Compound & Symmetry & Method & Result \\
\hline
Bi1 Cs1 Na2 & P-3m1 & GGA-PBEsol & unit cell volume (Z = 2) 306.1 Å³; volume per atom 38.26 Å³ \\
Br6 Mn3 Se3 Y2 & R3c & r2SCAN meta-GGA & unit cell volume (hexagonal axes) 2739 Å³; number of formula units Z 6; volume per atom 32.61 Å³ \\
Co4 Si4 Ta1 V3 & Pm & PET-OMat-S (machine-learned potential) & unit cell volume 148.8 Å³; number of atoms in the cell 12; volume per atom 12.40 Å³ \\
Co1 Rh1 V2 & P4/mmm & HSE06 hybrid DFT & unit cell volume (4 atoms) 48.94 Å³; volume per atom 12.24 Å³ \\
Ag1 Bi3 S5 & C2/m & r2SCAN meta-GGA & unit cell volume (Z = 4) 901.4 Å³ \\
Ce1 La1 Si1 & I4/mmm & r2SCAN meta-GGA & unit cell volume (12 atoms) 331.8 Å³ \\
In5 Pt3 Sr2 & Cmc2_1 & r2SCAN meta-GGA & unit cell volume 922.8 Å³; number of formula units Z 4 \\
Mg6 Pb2 Si1 & Immm & r2SCAN meta-GGA & unit cell volume (Z = 2) 444.2 Å³ \\
C1 Ca1 N1 Ni1 & P4/nmm & SCAN & unit cell volume 87.70 Å³; number of formula units Z 2 \\
garnet-type Co3Al2Si3O12 & - & BLYP & unit cell volume 1587 Å³; number of atoms in the cell 160 \\
Cr1 Rb1 Se2 & R3m & GGA-PBEsol & unit cell volume (hexagonal axes, 12 atoms) 287.0 Å³ \\
Na3SbS4 (sodium thioantimonate) & P-43m & PET-OMAD-S (machine-learned potential) & unit cell volume (Z = 1) 228.9 Å³ \\